Computed values

formula, symmetry, method, result
Ba2BiTaO6, R-3, MACE-MPA-0 (machine-learned potential), volume of the conventional unit cell (hexagonal axes) 489.8 Å³; number of atoms in the cell 30
TiAg, P4/mmm, EAM (force field), cell volume V 35.43 Å³; number of atoms in the cell 2
LiNiH3, Pm-3m, r2SCAN, volume of the unit cell 33.30 Å³; number of atoms in the cell 5
La3P2I, Immm, r2SCAN+rVV10, volume of the unit cell 353.2 Å³; number of formula units Z 2; volume per atom 29.43 Å³